DFT-r2SCAN predicts that Ca2Ta2O7 (Fd-3m) has an energy above hull of 15 meV/atom, a cohesive energy of 6.95 eV/atom, a density of 6.48 g/cm³ and a formation energy with spin-orbit coupling of -3.310 eV/atom.